Calculations on boron thiophosphate in No. 82 with PET-OMAD-S (machine-learned potential) yield a lowest Γ-point phonon frequency excluding acoustic modes (imaginary reported as negative) of 120.1 cm^-1.